DFT results

tetragonal FeCoB2 in I-4m2 was studied in PBE, where its cell volume V (Z = 4) equals 127.2 Å³.